Simulation summary

HSE06 gives IrPS (P213) a volume of the conventional unit cell of 179.2 Å³ and a number of atoms in the cell of 12.
HISS gives CrB-type VB (Cmcm) a volume of the conventional unit cell (Z = 4) of 69.37 Å³ and a volume per atom of 8.672 Å³.
r²SCAN+rVV10 predicts that Na3IrCl7 (Cm) has a volume of the conventional unit cell of 593.6 Å³ and a number of atoms in the cell of 22.
r2SCAN predicts that AgCoAl (I4mm) has a volume of the conventional unit cell (6 atoms) of 81.44 Å³.
PBEsol gives cubic perovskite KMgF₃ a volume of the conventional unit cell (Z = 1) of 63.26 Å³.
r2SCAN predicts that 6H-Ba₃InIr₂O₉ has a volume of the conventional unit cell of 422.4 Å³ and a number of atoms in the cell of 30.
PET-MAD-S 1.6 (machine-learned potential) gives Mg₃BiH₃ (Pm3̄m) a volume of the conventional unit cell of 152.0 Å³ and a number of atoms in the cell of 7.
MACE-MPA-0 (machine-learned potential) gives Nb₂Ru₃Co₃ (P4̄m2) a volume of the conventional unit cell (Z = 1) of 109.3 Å³.